DFT results

r²SCAN with HSE06 band edges run on rutile MgF2 (P42/mnm), Ho on Mg's site (remark: further charges may be stable) finished: number of unpaired electrons outside 4f shells in charge state +1 = 0.00, number of unpaired electrons outside 4f shells in charge state 0 = 1
r²SCAN with HSE06 band edges run on Tm4O7BCl (P21/c, monoclinic), point defect Zr_Tm, reduced coordinates (0.07, 0.62, 0.41), position 4e finished: number of unpaired electrons outside 4f shells in charge state +1 = 0.00, number of unpaired electrons outside 4f shells in charge state 0 = 1, number of unpaired electrons outside 4f shells in charge state -2 = 1, number of unpaired electrons outside 4f shells in charge state -3 = 0.00